{"formula": "D022 NbAl3", "sg": "I4/mmm", "xc": "DFT-r2SCAN", "unscreened Drude plasma energy [eV]": 1.65, "lowest principal unscreened plasma frequency [eV]": 1.55, "energy of the lowest-lying plasmon [eV]": 17.97, "total solar absorptance of an opaque surface [%]": 48, "VLT (10 nm film) [%]": 16, "hyperbolic bandwidth [eV]": 0.00}
{"formula": "CmCoH4", "sg": "Cmcm", "xc": "DFT-r2SCAN", "minimum Co–H interatomic distance [Å]": 1.65, "minimum Cm–H interatomic distance [Å]": 2.32}
{"formula": "Ba7Sr5Mo4N16", "sg": "P2_1", "case": "substitutional iridium impurity at the molybdenum site (Ir_Mo)", "xc": "r2SCAN, against HSE06's band edges", "donor level below the CBM [eV]": 1.28, "acceptor transition level relative to the valence band maximum [eV]": 2.31, "deepest defect level measured from the nearest band edge [eV]": 1.28}
{"formula": "SrPt3Ga2", "sg": "P6/mmm", "xc": "TM", "formation energy [eV per atom]": -0.84}
{"formula": "HgCdS2", "sg": "R3m", "xc": "r2SCAN+rVV10", "splitting of the top two valence bands [eV]": 0.00}
{"formula": "scandium oxysulfide", "sg": "P6_3/mmc", "case": "oxygen vacancy defect (Vac_O), in the growth environment that most promotes this defect", "xc": "r2SCAN with HSE06 band edges", "remark": "further charges may be stable", "defect formation energy with E_F halfway between the VBM and CBM [eV]": 0.22}
{"formula": "AgBiSiSe4", "sg": "I-4", "xc": "DFT-PBEsol", "remark": "doubtful", "total (electronic + ionic) dielectric constant": 14.7}
{"formula": "Y3O2", "sg": "P-3m1", "xc": "DFT-r2SCAN", "density ρ [g/cm^3]": 4.32, "energy above the convex hull of competing phases [meV/atom]": 163, "atomisation energy per atom [eV per atom]": 6.03, "density of states at the Fermi energy [per eV per atom]": 0.31}
{"formula": "Zr3NbC4", "sg": "R-3m", "xc": "DFT-r2SCAN", "r2SCAN full-QHA average linear CTE at 300 K [ppm/K]": 6.4, "degree of cancellation of the positive thermal expansivity contribution by negative-γ phonon modes at T = 300 K (r2SCAN meta-GGA) [%]": 0.00}
{"formula": "Li23N8H", "sg": "Pmn2_1", "xc": "DFT-HSE06", "theoretical VBM–CBM gap [eV]": 2.54}
{"formula": "Ca2GaSe4", "sg": "P21/c", "xc": "PET-OMat-S (machine-learned potential)", "formation energy [eV per atom]": -1.30}
{"formula": "BaSr3O4", "sg": "Cmmm", "case": "substitutional nitrogen impurity at the oxygen site (N_O), atomic position 4i: 0, 0.26, 0", "xc": "r2SCAN with HSE06 band edges", "(0/+) thermodynamic transition level above the valence band edge [eV]": 0.89, "(0/+) thermodynamic transition level below the conduction band edge [eV]": 3.28, "(-/0) thermodynamic transition level above the valence band edge [eV]": 2.37, "(-/0) thermodynamic transition level below the conduction band edge [eV]": 1.79}
{"formula": "Cs3TaNb2O6F6", "sg": "Pc", "xc": "DFT-r2SCAN", "ε_∞": 3.34, "frequency of the lowest-lying optic mode at the zone centre [cm^-1]": 31, "maximum zone-center phonon frequency with LO-TO splitting [cm^-1]": 940, "average polar-mode frequency ⟨ω⟩ [cm^-1]": 44}
{"formula": "Ba2Au3InSb4", "sg": "P-4m2", "xc": "r2SCAN+rVV10", "imaginary part of the interband dielectric function at 3 eV": 15, "imaginary part of the interband dielectric function at 5 eV": 6.5}
{"formula": "BaPd2Si2", "sg": "C2/m", "xc": "DFT-r2SCAN", "magnitude of C_Q(Pd) [MHz]": 138, "highest NQR transition frequency for Pd [MHz]": 39.5, "electric field gradient V_zz at Si [×10²¹ V/m²]": 2.73, "η of the EFG at Si": 0.42}
{"formula": "BaTe3", "sg": "P-421m", "case": "Br on Te's site, site 4e at 0.2 0.7 0.5", "xc": "r2SCAN+rVV10 with HSE06 band edges", "no. of unpaired electrons for defect charge +1": 0.00, "no. of unpaired electrons for defect charge 0": 1, "no. of unpaired electrons for defect charge -1": 0.00}
{"formula": "Pb5ZnSe6", "sg": "C2/m", "case": "+2% strain applied along the [001] axis", "xc": "DFT-PBEsol", "energy relative to the unstrained structure [meV/atom]": 1.686, "applied uniaxial stress (σ > 0 for tension) [GPa]": 1.049}
{"formula": "VPdGa2", "sg": "P4/mmm", "xc": "DFT-r2SCAN", "average QTAIM atomic volume of V [Å3]": 12.3, "average QTAIM atomic volume of Pd [Å3]": 16.1, "average QTAIM atomic volume of Ga [Å3]": 14.6}
{"formula": "wurtzite CdTe", "sg": "P63mc", "case": "-0.5% uniaxial strain along [0001]", "xc": "CHGNet 0.3.0 (machine-learned potential)", "min. optical phonon freq. at Γ (imag. as negative) [cm^-1]": 16.77}
{"formula": "Y4Rh3Ga", "sg": "Pmm2", "xc": "DFT-r2SCAN", "electric field gradient V_zz at Ga [×10²¹ V/m²]": 7.19, "η of the EFG at Ga": 0.56, "magnitude of C_Q(Ga) [MHz]": 29.7, "highest NQR transition frequency for Ga [MHz]": 15.6}
{"formula": "Ag4Au4In", "sg": "I4/mmm", "xc": "DFT-r2SCAN", "formation energy [eV per atom]": -0.09}
{"formula": "MgRhCu2", "sg": "I-4m2", "xc": "DFT-PBEsol", "theoretical VBM–CBM gap [eV]": 0.00}
{"formula": "TiSe2Cl2", "sg": "P-1", "case": "on the lattice of ZrSe2Cl2", "xc": "HSE06+D3", "remark": "without LO-TO splitting", "highest phonon wavenumber at q = 0 (without LO–TO splitting) [cm^-1]": 358}
{"formula": "Sc5SeS4", "sg": "R-3m", "xc": "DFT-r2SCAN", "DOS(E_F) [per eV per atom]": 0.59}
{"formula": "Y2Cr4Ga3N3", "sg": "C2/c", "xc": "DFT-HSE06", "theoretical smallest valence-to-conduction band separation at the same k-point [eV]": 1.14}
{"formula": "YBi2SbO8", "sg": "Cmmm", "xc": "DFT-r2SCAN", "remark": "metallic, and in good metals electrons carry most of the heat", "bulk modulus divided by modulus of rigidity": 2.33, "compressional wave velocity [km s⁻¹]": 5.74, "transverse sound velocity [km s⁻¹]": 3.00, "Debye velocity [km s⁻¹]": 3.35, "Debye temperature [K]": 412, "minimum lattice thermal conductivity [W m⁻¹ K⁻¹]": 1.1}
{"formula": "lutetium orthovanadate", "case": "film, in (001) orientation,, ~8 Å thick, indexed on the ordered crystal's axes", "xc": "HSE12s", "theoretical direct band gap [eV]": 4.280}
{"formula": "C3H12NNaO8P2", "sg": "P-1", "xc": "r2SCAN+rVV10", "rate of change of the band gap with pressure [meV/GPa]": 116, "theoretical hydrostatic deformation potential of the gap (dE_g/dlnV) [eV]": -3.51, "theoretical derivative of the smallest direct gap with respect to ln V [eV]": -3.57, "bulk modulus under hydrostatic loading [GPa]": 30.2}
{"formula": "BaRuGa2Al", "sg": "P4/mmm", "xc": "DFT-r2SCAN", "resistivity–mean free path product along the worst axis [×10⁻¹⁶ Ω m²]": 24.0}
{"formula": "IrPd2Al8", "sg": "C2/m", "xc": "DFT-r2SCAN", "minimum Ir–Al interatomic distance [Å]": 2.48, "minimum Pd–Al interatomic distance [Å]": 2.57}
{"formula": "TiP-type HfAs", "xc": "DFT-r2SCAN", "average QTAIM atomic volume of Hf [Å3]": 14.2, "average QTAIM atomic volume of As [Å3]": 25.3}
{"formula": "lanthanum tungsten nitride", "sg": "R3c", "case": "300 K", "xc": "DFT-r2SCAN", "single-grain lattice thermal conductivity κ_l (a axis, 100 nm grain) [W m⁻¹ K⁻¹]": 6.1, "phonon thermal conductivity in the b direction inside one 100 nm grain [W m⁻¹ K⁻¹]": 6.1, "phonon thermal conductivity in the c direction inside one 100 nm grain [W m⁻¹ K⁻¹]": 4.9}